Si_Zn in Ag2ZnSiS4 in Pc (Δμ at the growth limit of lowest defect ΔHf) was studied in r²SCAN with HSE06 band edges (remark: further charges may be stable), where its defect formation energy with EF halfway between the VBM and CBM equals 2.03 eV.
Within r²SCAN+rVV10 shifted to the HSE06 gap, potassium sulfide in P63/mmc is found to have a direct-transition absorption onset at α = 1 × 10⁴ cm⁻¹ of 3.50 eV, a calculated onset–gap separation (E_onset − E_gap) of 0.26 eV, a direct-transition absorption onset at α = 10 × 10⁴ cm⁻¹ of 4.66 eV, an optical absorption coefficient for vertical transitions at a wavelength of 589 nm of 0.00 per μm and an ideal solar conversion efficiency of a 0.5 micron thick PV cell without phonon-assisted absorption of 1.5 %.
Cl_Se in CuAuSe4 in P21/m (crystallographic site 2e at (0.65, 0.25, 0.07), synthesis conditions most favoring the defect) was studied in r²SCAN with HSE06 band edges (remark: further charges may be stable), where its formation energy (charge +1, Fermi level at VBM) equals 0.83 eV, its formation energy (charge 0, Fermi level at VBM) equals 1.30 eV and its formation energy (charge -1, Fermi level at VBM) equals 2.29 eV.
Within r2SCAN, HfZrRh in P4/nmm is found to have a Hf-site Vzz of 8.45 ×10²¹ V/m², an EFG asymmetry parameter η at the Hf site of 0.00, a size of the Hf NMR quadrupolar coupling CQ of 688 MHz, a highest-frequency Hf NQR line of 147 MHz, a Zr-site Vzz of 2.76 ×10²¹ V/m² and an EFG asymmetry parameter η at the Zr site of 0.00.